r²SCAN predicts that SmRhO3 in Pnma (at 600 K) has a median free path (heat carriers) of 12 nm, a median speed (heat carriers) of 2.7 km/s and a median lifetime (heat carriers) of 4.2 ps.
r²SCAN predicts that Y3IrO6 in R-3 (at 600 K) has a cubic forces at classical thermal displacements percent of harmonic of 22, a four phonon percent of heat carrying phonons scattering of 8 and a tunnelling percent of conductivity of 15.
r²SCAN+rVV10 gives trigonal La4S2Br3 in P-3m1 a colour CIELAB (L*) of 67, a colour CIELAB (a*) of 21, a colour CIELAB (b*) of 23 and a colour CIELAB (C*) of 31.
r²SCAN gives cubic Ba2ZnTeO6 in Fm-3m an energy of formation of -2.21 eV per atom.
r²SCAN predicts that Ca3HfZr2As6 in C2/m has an interband ε2 (0.5 eV) of 1.6, an interband ε2 (0.75 eV) of 0.38, an interband ε2 (1 eV) of 6.5, an interband ε2 (1.25 eV) of 22, an interband ε2 (1.5 eV) of 21 and an interband ε2 (2 eV) of 15.
r²SCAN gives monoclinic barium lanthanum indate (BaLaInO4) in P21/c an electron Frohlich coupling of 2.02, an electron polaron binding of 110 meV, an electron polaron mass of 0.60 m_e, a hole Frohlich coupling of 4.07, a hole polaron binding of 230 meV and a mean longitudinal polar phonon of 53 meV.
r²SCAN+rVV10 gives monoclinic Zn(O2)F2 in P2/c a mean Bader basin volume (Zn) of 8.8 Å³, a mean Bader basin volume (O) of 15.0 Å³ and a mean Bader basin volume (F) of 14.0 Å³.
r²SCAN gives Sc8Cu2In in C2/m a log moment slope with log volume of 1.81 and a hydrostatic bulk modulus of 66.9 GPa.
r²SCAN gives ZrPtSn in F-43m (at 300 K) a median free path (heat carriers) of 62 nm, a median speed (heat carriers) of 2.2 km/s and a median lifetime (heat carriers) of 25 ps.
r²SCAN gives a neutral vacancy on the Pt sublattice (VPt) in orthorhombic platinum digermanide (PtGe2) in Pnnm (Pt-rich) a unrelaxed formation energy of 3.11 eV and a change of net moment of 0.0 μB.
r²SCAN gives Sc3FeZn2 in P4/mmm a colour CIELAB (L*) of 71, a colour CIELAB (a*) of 1, a colour CIELAB (b*) of -4 and a colour CIELAB (C*) of 4.
r²SCAN gives orthorhombic lanthanum ruthenium palladium germanide La3Ru2Pd2Ge4 in Immm a mean Bader basin volume (La) of 22.0 Å³, a mean Bader basin volume (Ru) of 18.8 Å³, a mean Bader basin volume (Pd) of 24.2 Å³ and a mean Bader basin volume (Ge) of 19.9 Å³.